First-principles data

compound; space group; case; method; remark; result
Mg2Si2As3P; C2, #5; conduction electrons; r2SCAN with spin–orbit coupling; -; "highest power factor over relaxation time (300 K) 5.6 ×10¹⁰ W/(m K² s); highest power factor over relaxation time (600 K) 20 ×10¹⁰ W/(m K² s); highest power factor over relaxation time (900 K) 41 ×10¹⁰ W/(m K² s)"
ScZrGa; I4mm; -; GGA-PBEsol; -; elastic Debye temperature 343.9 K
ZrTaRu; Cmcm; -; r²SCAN; -; "permittivity at 633 nm (ε1) 5.6; permittivity at 633 nm (ε2) 37"
CaCo4Sn2Ge4 (calcium cobalt tin germanide); I-42m, #121; -; r²SCAN; -; states at Fermi level with spin-orbit coupling 0.38 per eV per atom
Ba6Bi2PN; P21/c, #14; -; HSE; -; calculated band gap 1.19 eV
Sc12Co6Te; Im-3; -; r²SCAN; -; "nearest neighbours (Co–Co) 2.15 Å; nearest neighbours (Sc–Co) 2.41 Å; nearest neighbours (Sc–Te) 3.26 Å"
GdB2/ZnO(0001); -; -; r2SCAN with HSE06 band edges; "this method failed its lab check; 4f levels left out"; "electron barrier 0.85 eV; hole barrier 1.65 eV"
Ca2ScIr7P3 (calcium scandium iridium phosphide); Cm, #8; -; r²SCAN; -; "mean Bader basin volume (Ca) 11.7 Å³; mean Bader basin volume (Sc) 8.9 Å³; mean Bader basin volume (Ir) 19.1 Å³; mean Bader basin volume (P) 14.4 Å³"
Te; P3121; at 0.5 GPa; LDA; -; lowest optical phonon at the zone centre (negative if imaginary) 78.09 cm⁻¹
AgHf4S8 (silver hafnium sulfide); F-43m, #216; -; r²SCAN; -; "colour CIELAB (L*) 59; colour CIELAB (a*) 2; colour CIELAB (b*) -14; colour CIELAB (C*) 14"
MgTe (magnesium telluride); F-43m, #216; temperature: 600, bands: hse06, carriers: electrons, doping: 19; AMSET without the carriers' screening of phonons (r2SCAN's bands fitted to HSE06's, with spin-orbit coupling); -; "Seebeck coefficient with 10¹⁹ electrons per cm³ at 600 K by AMSET -195 μV/K; peak power factor with electrons at 600 K by AMSET 6.3 μW/(cm K²); peak power factor with electrons at 600 K by AMSET along the best axis 6.3 μW/(cm K²); ratio of the best axis's peak power factor with electrons at 600 K by AMSET to the worst axis's at that doping 1.0; peak figure of merit with electrons at 600 K for an assumed lattice 0.20"
TlAc2OsO8 (thallium actinium osmium oxide); P-1, #2; -; r²SCAN; -; formation energy -2.10 eV/atom
HfNi4Li intermetallic; F-43m, #216; -; r²SCAN; -; "density 9.339 g/cm³; mean distance to the nearest neighbour 2.490 Å; lattice constant a 6.686 Å; mean distance from the Li site to its 16 nearest neighbours 2.801 Å"
Ba2Mg3H10 (barium magnesium hydride); C2/m, #12; conduction electrons; HSE06 with spin–orbit coupling; -; "Seebeck coefficient at 600 K (doping 1e+18 per cm³) -562 μV/K; Seebeck coefficient at 600 K (doping 1e+19 per cm³) -366 μV/K; Seebeck coefficient at 600 K (doping 1e+20 per cm³) -184 μV/K; Seebeck coefficient at 600 K (doping 1e+21 per cm³) -55 μV/K"
Ba4Sr6PdPt; Pmmm; 1 + 1 superlattice; MACE-MPA-0 (machine-learned potential); -; bulk modulus 15 GPa
SrLaAuSi3 (strontium lanthanum gold silicide); Fmmm, #69; -; r²SCAN; -; "states at the Fermi level per eV per atom of its element (Sr 4d) 0.42; states at the Fermi level per eV per atom of its element (La 5d) 1.19; states at the Fermi level per eV per atom of its element (La 4f) 0.070; states at the Fermi level per eV per atom of its element (Au 5d) 0.099; states at the Fermi level per eV per atom of its element (Si 3p) 0.18"